DFT results

Within PBE, AgMo7 (Im-3m) is found to have a unit-cell volume of 254.9 Å³ and a number of formula units Z of 2.
Within PBE, ZrSnGeSi3N8 (Pm) is found to have a cell volume (14 atoms) of 178.8 Å³.